When rhombohedral CSi5 in R32, #155 (+0.5% biaxial strain in the (0001) plane) is calculated with HSE06, the cell length a is 6.196 angstrom, the c-axis lattice parameter is 17.58 angstrom, the density is 2.599 g/cm3, the mean NN distance is 2.033 angstrom, the shortest center-to-vertex distance in the C coordination polyhedron is 1.739 angstrom and the d_max from C to its first coordination shell is 1.739 angstrom.

When orthorhombic TiVSi2 in Immm, #71 is calculated with PBEsol, the cell length a is 3.418 angstrom, the unit-cell edge length b is 4.222 angstrom, the c-axis lattice parameter is 7.431 angstrom, the density is 4.800 g/cm3 and the mean NN distance is 2.517 angstrom.